DFT results

CuZnBi [F4̄3m]; optB88-vdW; density of states within about 0.2 eV of the Fermi level 0.364 states/eV per atom; mean Fermi velocity 10.08 10⁵ m/s
Rh4CuZnGa2 [P4/mmm], Pt substituting for Cu, 1 in 4; DFT-PBEsol; density of states within about 0.4 eV of the Fermi level 0.620 states/eV per atom
AuSbTe(110) surface [C2/c], 4.2 Å thin film; vdW-DF2; computed band gap 0.72 eV
MnFeB₃ [Cmcm]; DFT (r2SCAN); vibrational free energy (50 K) 86 meV/atom; vibrational free energy (100 K) 85 meV/atom; vibrational free energy (200 K) 80 meV/atom; vibrational free energy (298 K) 69 meV/atom; vibrational free energy (600 K) 2 meV/atom; vibrational free energy (1000 K) -139 meV/atom
V₂WCr [P4/mmm]; DFT (r2SCAN); electrons per atom (filled shells, V 3d) 3.9; band centre from the Fermi level (filled shells, V 3d) -1.59 eV; electrons per atom (filled shells, W 5d) 5.1; band centre from the Fermi level (filled shells, W 5d) -2.27 eV; electrons per atom (filled shells, Cr 3d) 5.2; band centre from the Fermi level (filled shells, Cr 3d) -1.60 eV
Tl₃AlS₃ [P2₁/c]; r2SCAN+rVV10; nearest neighbours (Al–S) 2.21 Å; nearest neighbours (Tl–S) 2.95 Å
HgₓMg₁₋ₓSe (x = 0.1875)/GaAs₁₋ₓSbₓ (x = 0.25) heterojunction on a (110) InP substrate; HSE06 + spin-orbit coupling; hole barrier from the first layer into the second -1.597 eV; computed first layer's gap 2.463 eV; computed second layer's gap 0.501 eV
Mg4Zr4Pd3Pt5 [Cm]; DFT (LDA); density of states within about 0.4 eV of the Fermi level 0.569 states/eV per atom